First-principles data

Task: estimate the PBE+U result for Fe3SbO4F3 (R32).
Answer: magnetic moment 0.00 μB/formula unit

Task: estimate the rev-vdW-DF2 result for Li2Cs3GeAsP2 (Cmcm).
Answer: magnetic moment 0.00 μB/formula unit

Task: estimate the r2SCAN+U+rVV10 result for PdFeBr5 (C2/c).
Answer: magnetic moment 0.00 μB/formula unit

Q: What does r2SCAN+rVV10 give for Cr3GaTe6 (P3m1)?
A: The magnetic moment is 8.93 μB/formula unit.

Q: What does HISS give for U2SiGeO8 (I-4) (remark: another spin order may be lower)?
A: The magnetic moment is 4.00 μB/formula unit.

Task: estimate the r2SCAN+rVV10 result for hexagonal magnesium boron nitride.
Answer: magnetic moment 0.00 μB/formula unit

Q: What does r2SCAN+rVV10 give for GaP3N6 (C2/c)?
A: The magnetic moment is 0.00 μB/formula unit.

Task: estimate the DFT-PBEsol result for SbFe3O6 (R3) (remark: another spin order may be lower).
Answer: magnetic moment 3.87 μB/formula unit